DFT results

Within r2SCAN + spin-orbit coupling, mobile holes (h⁺) in Ba3 S5 Si1 (I4/mcm) is found to have a maximum PF/τ at 300 K of 9.9 ×10¹⁰ W/(m K² s), a maximum PF/τ at 600 K of 23 ×10¹⁰ W/(m K² s) and a maximum PF/τ at 900 K of 29 ×10¹⁰ W/(m K² s).
Within HSE06 + spin-orbit coupling, electrons in InAsF6 (R-3) is found to have a maximum PF/τ at 300 K of 11 ×10¹⁰ W/(m K² s), a maximum PF/τ at 600 K of 30 ×10¹⁰ W/(m K² s) and a maximum PF/τ at 900 K of 49 ×10¹⁰ W/(m K² s).
Within r2SCAN + spin-orbit coupling, mobile holes (h⁺) in Hf1 Mg2 O4 (C2/m) is found to have a maximum S²σ/τ at 300 K for abs(S) ≥ 100 μV/K of 8.0 ×10¹⁰ W/(m K² s).
Free carriers (electrons) in beta-TeO2 (Pbca) was studied in HSE06 + spin-orbit coupling, where its maximum PF/τ at 300 K equals 7.0 ×10¹⁰ W/(m K² s), its maximum PF/τ at 600 K equals 19 ×10¹⁰ W/(m K² s) and its maximum PF/τ at 900 K equals 33 ×10¹⁰ W/(m K² s).